{"formula": "CsAg3S2", "sg": "C2/m", "xc": "r2SCAN", "highest polar longitudinal frequency [cm-1]": 266}
{"formula": "C2H4N8O2Zn", "sg": "C2/c", "xc": "r2SCAN and r2SCAN+rVV10", "highest polar longitudinal frequency [cm-1]": 3498}
{"formula": "In2ScFeO6", "sg": "R3", "xc": "r2SCAN+U and HSE06", "highest polar longitudinal frequency [cm-1]": 671}
{"formula": "CdAg2SiTe2Se2", "sg": "Fmm2", "xc": "r2SCAN and r2SCAN+rVV10", "highest polar longitudinal frequency [cm-1]": 390}
{"formula": "Ge2P2S6", "sg": "Pc", "xc": "r2SCAN and r2SCAN+rVV10", "highest polar longitudinal frequency [cm-1]": 618}
{"formula": "Mg2OSe", "sg": "Pmmn", "xc": "r2SCAN", "highest polar longitudinal frequency [cm-1]": 617}
{"formula": "Y2MgPtO6", "sg": "P21/c", "xc": "r2SCAN", "highest polar longitudinal frequency [cm-1]": 699}
{"formula": "NiSiF6", "sg": "R-3", "xc": "r2SCAN+U and HSE06", "highest polar longitudinal frequency [cm-1]": 857}
{"formula": "Tb3GaO6", "sg": "Cmc21", "xc": "r2SCAN", "highest polar longitudinal frequency [cm-1]": 683}
{"formula": "In2Te3", "sg": "Imm2", "xc": "r2SCAN and r2SCAN+rVV10", "highest polar longitudinal frequency [cm-1]": 197}